crystal; space group; theory; remark; result
AuCu4Y; F-43m, #216; r2SCAN; -; "unit-cell volume (24 atoms) 353.0 Å³; volume per atom 14.71 Å³"
HgIn4SSb4; R3m, #160; PET-OMat-S (machine-learned potential); -; unit-cell volume (hexagonal axes, 30 atoms) 1047 Å³
Mo2Pd3; I4/mmm; r2SCAN; -; unit-cell volume (Z = 2) 149.6 Å³
Heusler AlCu2Zr; -; r2SCAN; -; unit-cell volume (Z = 4) 238.7 Å³
In3Y; I4/mmm, #139; r2SCAN; -; "unit-cell volume 200.4 Å³; number of atoms in the cell 8"
BeCsP5Si3; C2/c, #15; r²SCAN+rVV10; -; "unit-cell volume 3379 Å³; number of atoms in the cell 160"
CuF6Pt; Cc, #9; r2SCAN; -; "unit-cell volume (Z = 4) 382.4 Å³; volume per atom 11.95 Å³"
PbSi7; Cmm2, #35; PBEsol; -; unit-cell volume (Z = 2) 372.3 Å³
Ba8CoNb7O28; Cm; r2SCAN; -; "unit-cell volume 1768 Å³; number of formula units Z 2"
Fe6GaN2Ni; Fm-3m, #225; r2SCAN; -; unit-cell volume (Z = 4) 432.4 Å³
ClInS2Sr; C2/m, #12; r2SCAN; -; "unit-cell volume 562.0 Å³; number of atoms in the cell 20"
CsO3V; Pbcm, #57; PBE; it relaxed far from the starting structure; "unit-cell volume 457.6 Å³; number of atoms in the cell 20"
Ba2CeN2; C2/m, #12; r²SCAN+rVV10; -; unit-cell volume (20 atoms) 503.4 Å³
BaSrCd3Hg; R3m; PBEsol; -; "unit-cell volume (hexagonal axes) 496.3 Å³; number of formula units Z 3"
1T-TiSSe; P3m1; rVV10; -; "unit-cell volume 63.22 Å³; number of atoms in the cell 3"
CoFeLa2Si4; Amm2, #38; N12; -; "unit-cell volume 271.7 Å³; number of formula units Z 2"
NPtV2; R-3m, #166; r2SCAN; -; unit-cell volume (hexagonal axes, Z = 3) 139.8 Å³
Ag2Bi2S3Se; R-3m, #166; r2SCAN; -; "unit-cell volume (hexagonal axes, 48 atoms) 1107 Å³; volume per atom 23.07 Å³"
Cd4Y; Pmma, #51; r2SCAN; -; unit-cell volume (Z = 2) 232.3 Å³
Ti2Mo5; I4/mmm; PBEsol; -; unit-cell volume (14 atoms) 213.7 Å³
AlCuPt; Imm2, #44; optPBE-vdW; -; "unit-cell volume 84.16 Å³; number of formula units Z 2"
MoN3Zr2; P21/m, #11; rMS-RPBEl; -; "unit-cell volume 137.4 Å³; number of atoms in the cell 12"
La2ZnSi3; P-6m2; r2SCAN; -; unit-cell volume (6 atoms) 131.7 Å³
Ag3Co2CuSn2; P-4m2, #115; PBEsol; -; unit-cell volume (Z = 1) 122.2 Å³